Task: estimate the r2SCAN+rVV10 result for EuSnI4 (C2/m, no. 12).
Answer: magnitude of ms(Eu) with SOC 6.90 Bohr magnetons and spin contribution to the total magnetic moment with SOC 6.98 μB per formula unit

Task: estimate the DFT (r2SCAN) result for Mn2Ir6B (Fm-3m).
Answer: magnitude of ms(Mn) with SOC 3.90 Bohr magnetons

Q: What does r2SCAN+U+rVV10 give for TlBaCrCl6 (P-31c, no. 163)?
A: The magnitude of ms(Cr) with SOC is 2.75 Bohr magnetons and the spin contribution to the total magnetic moment with SOC is 3.00 μB per formula unit.

Q: What does r2SCAN+rVV10 give for Am3N2 (P-3m1, no. 164)?
A: The magnitude of ms(Am) with SOC is 5.63 Bohr magnetons, the magnitude of ms(N) with SOC is 0.23 Bohr magnetons and the spin contribution to the total magnetic moment with SOC is 20.16 μB per formula unit.